First-principles data

| formula | symmetry | case | theory | remark | result |
|---|---|---|---|---|---|
| β-Ga2O3 | No. 12 | Al_Ga-Fe_Ga complex | HSE06 | - | transition level above valence band (+1/0) 0.63 eV; transition level below conduction band (+1/0) 3.55 eV; transition level above valence band (0/-1) 3.77 eV; transition level below conduction band (0/-1) 0.41 eV |
| rhombohedral Ga3AlBAs5 | No. 160 | - | PBEsol | doubtful: the gap is so narrow that the bands may be crossed or inverted | calculated band gap 0.06 eV |